Simulation summary

We ran SevenNet-l3i5 (machine-learned potential) on orthorhombic CaAgBi [#62] and found that its cell volume (Z = 4) is 327.5 Å³.